crystal & symmetry & case & theory & remark & result \\
\hline
Sr₇Co₂O₁₀ & Immm & - & DFT (r2SCAN) & - & site magnetic moment (max.) 2.56 μ_B; net magnetization 0.00 T; energy of the lowest non-ferromagnetic order relative to the ferromagnetic state -134 meV per magnetic atom \\
Ba₃PbSe₄ & Pm3̄m & - & r2SCAN+rVV10 & - & averaged effective mass of the heavier carrier type (electron or hole) 0.40 m_0 \\
Li5GeSi & R3m & - & DFT-PBEsol & - & ω_log 22.2 meV; λ × mean-squared phonon energy 225 meV² \\
YOBr (yttrium oxide bromide) & P4/nmm & - & r2SCAN+D4, averaged at 300 K & - & average hole effective mass 1.65 m_0 \\
U5CN3 & R3m & - & DFT (r2SCAN) & the magnetic order is undecided & total magnetic moment per atom 0.00 μB per atom \\
Cs₃NiO₂(O₂)₂ & P1̄ & - & r2SCAN+U & - & formation energy from the elements -1.09 eV/atom \\
Ba₂ZnCl₆ & P2₁ & - & r2SCAN+U, scaled to measurement & - & r2SCAN+U-derived photon energy of Mn(II) emission 1.92 eV \\
LiLu₂CuSe₄ & R3̄m & - & hybrid DFT (HSE06) & - & calculated E_g (direct) 1.91 eV \\
CaInAlS₄ & I4̄ & - & DFT (r2SCAN) & - & atomic volume 23.9 Å³ per atom \\
alpha-SnO & P4/nmm & sheet, 1 layer & DFT (LDA) & - & cleaving energy 0.50 J/m^2 \\
AlGaPAs & Pmc21 & at 1 GPa & PBE+D3 & - & calculated bandgap 1.11 eV \\
SrCuN & P4₂/mmc & element: Cu & DFT (r2SCAN) & - & mean Cu 2p3/2 core-level shift due to screening 0.28 eV \\